{"compound": "N3Nb2Ta", "space_group": "Immm, no. 71", "method": "PBEsol", "volume of the conventional unit cell [Å³]": 126.2, "number of atoms in the cell": 12, "volume per atom [Å³]": 10.51}
{"compound": "Ga2Al2PAs3", "space_group": "Pmm2", "method": "GFN1-xTB (tight binding)", "cell volume V (8 atoms) [Å³]": 179.9}
{"compound": "chalcopyrite AgInTe2", "method": "r²SCAN+rVV10", "volume of the conventional unit cell [Å³]": 536.3, "number of formula units Z": 4}
{"compound": "CuLi2O2", "space_group": "Immm, no. 71", "method": "PBE", "unit cell volume (10 atoms) [Å³]": 100.5}
{"compound": "NbO5W", "space_group": "C2/c, no. 15", "method": "r²SCAN+U", "conventional cell volume [Å³]": 343.0, "number of formula units Z": 4, "volume per atom [Å³]": 12.25}
{"compound": "HfTiIr4Zn2", "space_group": "P4/mmm", "method": "r2SCAN", "unit cell volume (8 atoms) [Å³]": 117.8, "volume per atom [Å³]": 14.73}
{"compound": "θ-MnN", "method": "r2SCAN", "volume of the conventional unit cell [Å³]": 36.72, "number of formula units Z": 2}
{"compound": "La3Rh2", "space_group": "R-3, no. 148", "method": "BLYP", "volume of the unit cell (hexagonal axes, 45 atoms) [Å³]": 1276}
{"compound": "Ag3Bi", "space_group": "Pm-3m, no. 221", "method": "PBE", "cell volume (4 atoms) [Å³]": 83.98}
{"compound": "Ag5Au3", "space_group": "P2/m, no. 10", "method": "r²SCAN+rVV10", "unit cell volume [Å³]": 136.2, "number of atoms in the cell": 8, "volume per atom [Å³]": 17.02}
{"compound": "LuNi", "space_group": "Pm-3m, no. 221", "method": "vdW-DF2", "unit cell volume [Å³]": 38.36, "number of formula units Z": 1, "volume per atom [Å³]": 19.18}
{"compound": "MnO3Te", "space_group": "Pnma, no. 62", "method": "r²SCAN+U", "conventional cell volume (20 atoms) [Å³]": 262.8, "volume per atom [Å³]": 13.14}
{"compound": "Fe3Rh", "space_group": "Fm-3m", "method": "r2SCAN", "unit cell volume (16 atoms) [Å³]": 201.4}
{"compound": "IrO4Pd", "space_group": "P2/m, no. 10", "method": "r2SCAN", "volume of the conventional unit cell [Å³]": 64.02, "number of atoms in the cell": 6}
{"compound": "O7PbTi3", "space_group": "R-3m, no. 166", "method": "HSE06", "unit-cell volume (hexagonal axes) [Å³]": 744.5, "number of atoms in the cell": 66}
{"compound": "wurtzite MgSe", "space_group": "P63mc, no. 186", "method": "r²SCAN+rVV10", "volume of the unit cell [Å³]": 104.2, "number of atoms in the cell": 4}
{"compound": "B3N6NaPb3Sr", "space_group": "R-3m, no. 166", "method": "PBEsol", "cell volume (hexagonal axes, 42 atoms) [Å³]": 636.7, "volume per atom [Å³]": 15.16}
{"compound": "TiP2O6F2", "space_group": "P-3", "method": "r²SCAN+D3(BJ)", "unit-cell volume (Z = 1) [Å³]": 139.8}
{"compound": "CaS4Sr3", "space_group": "P4/mmm, no. 123", "method": "HSE06", "conventional cell volume [Å³]": 211.7, "number of formula units Z": 1}
{"compound": "MnBe", "space_group": "Pm-3m", "method": "PBE", "unit-cell volume [Å³]": 19.88, "number of formula units Z": 1}
{"compound": "ReB2-type B2Ru", "space_group": "P63/mmc, no. 194", "method": "OFR2", "volume of the conventional unit cell [Å³]": 53.23, "number of atoms in the cell": 6}
{"compound": "Bi2FeLu6", "space_group": "P-62m, no. 189", "method": "r2SCAN", "unit cell volume [Å³]": 234.2, "number of formula units Z": 1}
{"compound": "AgBeLiSiTe4", "space_group": "I-4, no. 82", "method": "r²SCAN+rVV10", "unit cell volume [Å³]": 435.2, "number of atoms in the cell": 16}
{"compound": "BiCu4Sn", "space_group": "F-43m, no. 216", "method": "PET-MAD-S 1.6 (machine-learned potential)", "cell volume [Å³]": 389.2, "number of atoms in the cell": 24}